First-principles data

ZnAl2S4 (Fd-3m) by r2SCAN → volume of the unit cell 1005 Å³, number of atoms in the cell 56
CeCoIn5 (P4/mmm) by revTPSS → volume of the unit cell 153.4 Å³, number of atoms in the cell 7
Pd5CdP (P4/mmm) by optB88-vdW → cell volume 111.3 Å³, number of formula units Z 1
monoclinic GaIn5P2As4 (#8) by TPSS → unit cell volume 653.1 Å³, number of formula units Z 2, volume per atom 27.21 Å³
tetragonal LaMg4Ba3 (#123) by r2SCAN → unit cell volume 310.4 Å³, number of atoms in the cell 8
monoclinic molybdenum oxide dibromide (#15) by HSE06+D3 → volume of the conventional unit cell (Z = 8) 785.6 Å³, volume per atom 24.55 Å³
hexagonal Zr2BP (#194) by PBEsol → volume of the unit cell (8 atoms) 130.3 Å³, volume per atom 16.29 Å³
orthorhombic PtCoRuNb (#47) by r2SCAN → unit-cell volume (4 atoms) 55.83 Å³
monoclinic BiSbSe3 (#11) by r2SCAN+rVV10 → volume of the unit cell 1174 Å³, number of atoms in the cell 40, volume per atom 29.35 Å³
rhombohedral MnCoN2 (#160) by SevenNet-l3i5 (machine-learned potential) → volume of the conventional unit cell (hexagonal axes) 116.1 Å³, number of atoms in the cell 12
tetragonal Y8Si (#123) by r2SCAN → unit cell volume (Z = 1) 301.0 Å³, volume per atom 33.44 Å³
alpha-tungsten monocarbide by r2SCAN → unit cell volume (2 atoms) 20.84 Å³, volume per atom 10.42 Å³
trigonal TlKCO3 (#164) by r2SCAN+rVV10 → unit cell volume (12 atoms) 191.6 Å³
orthorhombic NiLaSi2 (#63) by r2SCAN → volume of the unit cell 288.8 Å³, number of formula units Z 4
C49 TiSi2 (Cmcm) by r2SCAN → unit cell volume (12 atoms) 169.9 Å³
tetragonal NbTaK2O6 (#99) by r2SCAN → unit-cell volume 128.3 Å³, number of atoms in the cell 10